First-principles data

[DFT-PBEsol] BaCdO2 [P4/mmm]: K0 = 93 GPa